According to r2SCAN, Ir3Fe (P4/mmm) has a L* value of 87, a CIELAB red-green coordinate a* of 1, a b* value of 1 and a chroma in the CIE L*a*b* colour space of 1. At the r2SCAN level, AuCoLa2C (P4/mmm) shows a L* value of 78, a CIELAB red-green coordinate a* of -2, a b* value of 7 and a chroma in the CIE L*a*b* colour space of 8. According to r2SCAN, In3Pt2IrY3 (P-62m) has a L* value of 73, a CIELAB red-green coordinate a* of 4, a b* value of -5 and a chroma in the CIE L*a*b* colour space of 6. At the r2SCAN level, Pt2LaSb2 (P2_1/m) shows a L* value of 75, a CIELAB red-green coordinate a* of -1, a b* value of 1 and a chroma in the CIE L*a*b* colour space of 1.